First-principles data

formula & functional & minimum atom–atom distance between film and substrate [angstrom] & dipole-induced potential shift at the interface [eV] \\
\hline
TaB$_2$(10$\bar{1}$2) (P6/mmm) grown on Cu$_2$CdGeTe$_4$(001) (I$\bar{4}$2m) & r2SCAN+rVV10 & 2.15 & -0.62 \\